Simulation summary

According to PBEsol, Ba4Al2O7 (space group P63/mmc) has a cell volume of 504.1 Å³ and a number of atoms in the cell of 26.
According to PBE, KPbBiF6 (space group P-6) has a volume of the unit cell of 141.8 Å³ and a number of formula units Z of 1.
At the r²SCAN level, Mn2Co2C (space group P4/mmm) shows a unit-cell volume of 57.05 Å³ and a number of formula units Z of 1.
At the r2SCAN+rVV10 level, K2Pd3Te4 (space group Fmmm) shows a unit cell volume (36 atoms) of 1049 Å³ and a volume per atom of 29.15 Å³.
According to r²SCAN, CaPd7H2 (space group Fm-3m) has a cell volume (Z = 4) of 525.6 Å³.
At the PBEsol level, LuYAg6 (space group R-3m) shows a unit cell volume (hexagonal axes) of 460.3 Å³ and a number of formula units Z of 3.
At the PBEsol level, Ca2Li3Ga (space group Cm) shows a unit cell volume of 288.3 Å³ and a number of atoms in the cell of 12.
According to PBEsol, K2ZrF4Br2 (space group I4/mmm) has a volume of the unit cell of 436.2 Å³ and a number of atoms in the cell of 18.
According to PBEsol, Ni3Si (space group Fm-3m) has a unit cell volume (Z = 4) of 167.2 Å³ and a volume per atom of 10.45 Å³.
According to r2SCAN+rVV10, Ca3GaBi3 (space group Pnma) has a unit cell volume of 860.4 Å³, a number of atoms in the cell of 28 and a volume per atom of 30.73 Å³.
At the BLYP level, delta′-NbN (space group P63/mmc) shows a unit cell volume (4 atoms) of 44.80 Å³.
According to PBE, Y3Mn8C6 (space group Fmmm) has a unit-cell volume (68 atoms) of 757.5 Å³.
At the PET-MAD-S 1.6 (machine-learned potential) level, beta-cristobalite-type GeO2 (space group I-42d) shows a cell volume (Z = 4) of 191.5 Å³.
According to r²SCAN, VNbCS (space group R3m) has a unit cell volume (hexagonal axes, Z = 3) of 153.3 Å³.
At the MS-PBEl level, Sc2CoAg (space group P4/mmm) shows a unit-cell volume (Z = 1) of 72.33 Å³.
At the r²SCAN level, BaAu3Si (space group I4mm) shows a cell volume V (10 atoms) of 226.4 Å³ and a volume per atom of 22.64 Å³.
According to SCAN+rVV10, Ta3W5 (space group P4/mmm) has a unit cell volume of 129.5 Å³ and a number of atoms in the cell of 8.
According to r²SCAN, ThAl3 (space group Pm-3m) has a volume of the conventional unit cell (Z = 1) of 86.28 Å³.
According to PET-OMAD-S (machine-learned potential), alpha-CdP2 has a unit-cell volume (12 atoms) of 274.0 Å³ and a volume per atom of 22.83 Å³.
According to PBEsol, Ni3Fe2Co (space group P1) has a volume of the unit cell (6 atoms) of 64.01 Å³.
According to MACE-MPA-0+D3(BJ) (machine-learned potential), LaTaO4 (space group P-4m2) has a unit cell volume of 74.11 Å³ and a number of formula units Z of 1.
At the vdW-DF level, In2AlGa2P3S3 (space group Pmm2) shows a conventional cell volume (Z = 1) of 276.3 Å³.
At the r²SCAN level, CaAg2Al (space group P63/mmc) shows a volume of the unit cell (Z = 2) of 171.4 Å³ and a volume per atom of 21.43 Å³.
At the LDA level, Ba5Ga (space group P4/mmm) shows a conventional cell volume of 269.6 Å³ and a number of atoms in the cell of 6.